First-principles data

At the rSCAN level, Hf<sub>2</sub>VRu [P4/mmm, tetragonal] (remark: not the ground state) shows a conventional cell volume of 70.19 Å³ and a number of formula units Z of 1.

At the r²SCAN level, Bi2GaO6 [P42/mnm] shows a conventional cell volume (Z = 2) of 232.7 Å³.

At the CHGNet 0.3.0+D3(BJ) (machine-learned potential) level, InGa<sub>3</sub>P<sub>4</sub> [Pm, monoclinic] shows a conventional cell volume of 169.1 Å³ and a number of atoms in the cell of 8.

At the MACE-MPA-0 (machine-learned potential) level, Cd<sub>2</sub>SeTe [R3m, rhombohedral] shows a conventional cell volume (hexagonal axes) of 400.8 Å³ and a number of atoms in the cell of 12.

According to r2SCAN+rVV10, zinc hexafluorogermanate [R-3, rhombohedral] has a conventional cell volume (hexagonal axes, Z = 3) of 272.4 Å³.

According to LDA, CaFeH<sub>3</sub> [Pm-3m, cubic] has a conventional cell volume of 40.17 Å³, a number of atoms in the cell of 5 and a volume per atom of 8.035 Å³.

According to r²SCAN, ScAl<sub>3</sub>N<sub>4</sub> [Pm, monoclinic] has a conventional cell volume of 90.56 Å³ and a number of formula units Z of 1.

According to MACE-MPA-0 (machine-learned potential), Mo<sub>8</sub>Cr [I4/mmm, tetragonal] has a conventional cell volume (18 atoms) of 275.4 Å³ and a volume per atom of 15.30 Å³.

At the PBEsol level, Mg<sub>2</sub>TlAlCl<sub>8</sub> [Cmmm, orthorhombic] shows a conventional cell volume of 618.0 Å³ and a number of atoms in the cell of 24.

According to PBE, CaCdHg<sub>6</sub>S<sub>8</sub> [P-42m, tetragonal] has a conventional cell volume (Z = 1) of 438.5 Å³ and a volume per atom of 27.40 Å³.

According to PET-OMat-S (machine-learned potential), LaPb<sub>2</sub>BiO<sub>6</sub> [R-3, rhombohedral] has a conventional cell volume (hexagonal axes) of 515.5 Å³ and a number of formula units Z of 3.

According to LDA, ScZr<sub>3</sub>O [Pm-3m, cubic] has a conventional cell volume of 88.44 Å³ and a number of atoms in the cell of 5.